DFT results

TaWMn₄ (P3̄m1, trigonal) by DFT (r2SCAN) → field gradient Vzz (Ta) -9.87 ×10²¹ V/m², field gradient's asymmetry (Ta) 0.98, quadrupole coupling size (Ta) 757 MHz, highest NQR line (Ta) 145 MHz, field gradient Vzz (W) 9.70 ×10²¹ V/m², field gradient's asymmetry (W) 0.66
Y₄N₂S₃ (Pnnm, orthorhombic), substitutional carbon impurity at the nitrogen site, at the chemical potential limit most favorable to the defect by r2SCAN with HSE06 band edges → formation energy with Fermi level at valence band top (charge +3) -2.12 eV, formation energy with Fermi level at valence band top (charge -1) 3.79 eV
TiAl₃ (I4/mmm, tetragonal) by DFT (r2SCAN) → plasma energy 3.4 eV, root mean square Fermi speed 0.48 ×10⁶ m/s, coupling weighted logarithmic mean phonon energy 30 meV, coupling weighted root mean square phonon energy 33 meV, lambda times mean square phonon energy 160 meV², phonon energy below which half of lambda lies 32 meV
NiGe (Pmmn), on the lattice of NiSi by DFT (PBEsol) (remark: without LO-TO splitting) → highest zone-center phonon frequency 335 cm⁻¹
IrSnTe (P2₁/c, monoclinic), -1.5% (001) biaxial strain by DFT (r2SCAN) → lowest optical phonon at the zone centre (negative if imaginary) 70.93 cm⁻¹
Na₂Ti₆O₁₃ (C2/m, monoclinic) by DFT (PBE) → lattice constant a 15.259 Å, lattice constant b 3.753 Å, lattice constant c 9.278 Å, cell angle β 99.14 degrees
AgGaGeSe4 (I-4), holes by r2SCAN + spin-orbit coupling → Seebeck coefficient at 300 K (doping 1e+18 per cm³) 631 μV/K, Seebeck coefficient at 300 K (doping 1e+19 per cm³) 441 μV/K, Seebeck coefficient at 300 K (doping 1e+20 per cm³) 286 μV/K, Seebeck coefficient at 300 K (doping 1e+21 per cm³) 138 μV/K
CaNiAl₆ (P4/mmm, tetragonal), (001) facet, terminated by half a plane of Ca over Al by DFT (r2SCAN) → surface energy 1.06 J/m²
Na2AlSi3O8(OH) (P-1) by DFT (r2SCAN) → elastic constant (C45) -3.6 GPa, elastic constant (C46) 0.8 GPa, elastic constant (C56) -0.8 GPa
CaCuSb (P6₃/mmc, hexagonal) by DFT (r2SCAN) → quadrupole coupling size (Cu) 38.5 MHz, highest NQR line (Cu) 19.3 MHz, field gradient Vzz (Sb) -4.97 ×10²¹ V/m², field gradient's asymmetry (Sb) 0.00, quadrupole coupling size (Sb) 65.2 MHz, highest NQR line (Sb) 19.6 MHz
LaMn₂P₂ (I4/mmm, tetragonal) by DFT (r2SCAN) → absorption of a small sphere in water (400 to 700 nm) 13 μm²/μm³, absorption of a small sphere in water (700 to 1350 nm) 4.8 μm²/μm³
CePuCl₅ (P2₁/m, monoclinic) by r2SCAN+rVV10 → net magnetic moment 1.00 μB per atom